Computed values

- GeSc₂STe₃ (R3m): r2SCAN+rVV10 wavenumber of the lowest-lying optical phonon at the Brillouin zone centre (negative if imaginary) 35.45 cm^-1
- Au₂ZnSiS₄ (Pmn2₁), (001) plane strained biaxially by -2.4%: HSE06 wavenumber of the lowest-lying optical phonon at the Brillouin zone centre (negative if imaginary) -34.96 cm^-1
- V₈Ir (I4/mmm): SevenNet-l3i5 (machine-learned potential) wavenumber of the lowest-lying optical phonon at the Brillouin zone centre (negative if imaginary) 82.70 cm^-1
- FeSi2 (P4/mmm), -2.4% biaxial strain in the (001) plane: HSE06 wavenumber of the lowest-lying optical phonon at the Brillouin zone centre (negative if imaginary) 243.5 cm^-1
- half-Heusler HfPtGe (F-43m), +3.6% uniaxial strain along [001]: PET-OMAD-S (machine-learned potential) wavenumber of the lowest-lying optical phonon at the Brillouin zone centre (negative if imaginary) 158.6 cm^-1, directionally averaged lattice thermal conductivity κ_L at 300 K 14.78 W/m-K, κ_L perpendicular to c at 300 K 15.02 W/m-K, c-axis lattice thermal conductivity at 300 K 14.31 W/m-K, directionally averaged lattice thermal conductivity at 300 K without isotope scattering 15.12 W/m-K
- Y2In3Al3 (Pmmm): HSE06 wavenumber of the lowest-lying optical phonon at the Brillouin zone centre (negative if imaginary) 78.06 cm^-1
- BaSrSTe (R3m): PET-MAD-S 1.6 (machine-learned potential) wavenumber of the lowest-lying optical phonon at the Brillouin zone centre (negative if imaginary) 81.64 cm^-1
- beta-MoB (Cmcm), ε_biax = +3.6% in the (100) plane, all other strains zero: r²SCAN wavenumber of the lowest-lying optical phonon at the Brillouin zone centre (negative if imaginary) 176.3 cm^-1
- CrW2 (C2/m): HSE06 wavenumber of the lowest-lying optical phonon at the Brillouin zone centre (negative if imaginary) 130.0 cm^-1
- InGa2AsSb2 (P3m1), -3% biaxial strain in the (10-10) plane: PBEsol wavenumber of the lowest-lying optical phonon at the Brillouin zone centre (negative if imaginary) 28.17 cm^-1
- Sr₆SnGeNF (F4̄3m): HSE06 wavenumber of the lowest-lying optical phonon at the Brillouin zone centre (negative if imaginary) -36.65 cm^-1
- CuIn₂AsSe₂ (I4̄m2): r²SCAN wavenumber of the lowest-lying optical phonon at the Brillouin zone centre (negative if imaginary) 45.68 cm^-1, directionally averaged lattice thermal conductivity κ_L at 300 K 7.308 W/m-K, κ_L perpendicular to c at 300 K 7.996 W/m-K, directionally averaged lattice thermal conductivity at 300 K without isotope scattering 7.341 W/m-K